First-principles data

According to r²SCAN, CrFeZr in C2/m, no. 12 has a Zr 4d electron count per atom (filled states) of 3.2, a zirconium 4d band centre (filled states only, Fermi level at zero) of -1.99 eV, a Cr 3d electron count per atom (filled states) of 5.1, a chromium 3d band centre (filled states only, Fermi level at zero) of -2.12 eV, a Fe 3d electron count per atom (filled states) of 6.7 and an iron 3d band centre (filled states only, Fermi level at zero) of -2.66 eV.

According to PBEsol, NOZr4 in I41md, no. 109 (remark: doubtful: the average over energy may be far from the value at the Fermi level itself, and can even change the other way) has a DOS near E_F (about ±0.4 eV) of 0.493 states/eV per atom.

According to r²SCAN, Co2GaNiSc4 in R-3m, no. 166 has a L* value of 73, an a* value of -1, a b* value of 3 and a CIELAB chroma of 3.

At the r²SCAN level, orthorhombic BCr2 (+4.5% strain along the [100] axis, no transverse cell relaxation) shows a ⟨d_NN⟩ of 2.173 Å, a minimum first-shell distance around B of 2.127 Å and a largest B–ligand distance in the first coordination shell of 2.275 Å.

At the r²SCAN level, AlCuLaNi in R3m, no. 160 shows a Cu 3d electron count per atom (filled states) of 9.7, a copper 3d band centre (filled states only, Fermi level at zero) of -3.50 eV, an Al 3p electron count per atom (filled states) of 2.5 and an aluminum 3p band centre (filled states only, Fermi level at zero) of -2.62 eV.

At the r2SCAN+rVV10 level, C10H8Br4Cu2S8 in P21/c, no. 14 shows an elastic constant C44 of 6.6 GPa, an elastic constant C55 of 12.1 GPa, an elastic constant C66 of 8.5 GPa, an elastic constant C15 of 4.6 GPa, an elastic constant C25 of -4.9 GPa and an elastic constant C35 of 4.8 GPa.

According to r2SCAN+rVV10 shifted to the HSE06 gap, BeGa2Te4 in I-4, no. 82 has a real part of the refractive index at 589 nm with the electric field perpendicular to c of 3.42 and a RI at 589 nm (along c) of 3.37.

At the r²SCAN level, Co2Pd in I4/mmm, no. 139 shows a bare conduction-electron plasma energy E_p of 6.95 eV, a minimum unscreened plasma energy over polarizations of 6.55 eV, a localised surface plasmon Q factor (−ε_1/ε_2) for 633 nm light of 0.83, a total solar absorptance of an opaque surface of 27 %, a visible light transmission (VLT) through a 10 nm film of 20 % and an energy width ΔE of the hyperbolic window of 0.00 eV.